Computed values

| compound | symmetry | method | remark | net moment [μB/formula unit] |
|---|---|---|---|---|
| AcCo2Si2 | I4/mmm | r2SCAN meta-GGA | the magnetic order is undecided | 0.00 |
| LiCa2Ga | Fm-3m | r2SCAN meta-GGA | - | 0.00 |